LaFeSi2 (space group P2_1/m); PBEsol+DMFT; Sommerfeld coefficient γ: 5.004 mJ/(mol K²)
Ru7Al (space group Fm-3m); PBEsol+DMFT; Sommerfeld coefficient γ: 26.992 mJ/(mol K²)